According to r2SCAN+rVV10, ZnIBr [Ima2, No. 46] has a calculated direct band gap with SOC of 3.63 eV.

At the r²SCAN level, yttrium oxytelluride [Fddd, No. 70] shows a calculated direct band gap with SOC of 1.91 eV.